optB86b-vdW predicts that calciotantite (Ta4CaO11) has a formation energy per atom of -3.1 eV/atom.
r2SCAN+rVV10 predicts that C18H12N2O2Pt (space group P21/c) has an electron effective mass m* of 10.00 m_0.
r2SCAN+rVV10 predicts that SrAg2(CO3)2 (space group P-3) (remark: has imaginary modes) has a most negative phonon frequency of -26 1/cm, a phonon cut-off frequency ν_max of 1502 1/cm and an ωLO,max at Γ of 1502 1/cm.
r2SCAN meta-GGA predicts that Zr3Ti2Pt3 (space group P63/mcm) has a formation energy per atom of -1.0 eV/atom.
r2SCAN meta-GGA gives Ga4La9 (space group #87) a worst-axis ρ0λ of 40.8 ×10⁻¹⁶ Ω m².
r2SCAN meta-GGA gives Ir6SrSiAs3 (space group #187) a theoretical E_gap with SO coupling of 0.00 eV.
r2SCAN meta-GGA gives the (1-11) surface of Sr6Nb2O11 (space group P1) (remark: may be polar) a surface formation energy of 1.1 J/m².
r2SCAN meta-GGA predicts that Bi in place of Si at the interface of NiSi(100) on Si(111) (0.65×10¹⁴ per cm²) (remark: an idealized interface; this method failed its lab check) has a change in electron barrier height upon doping of -0.01 eV.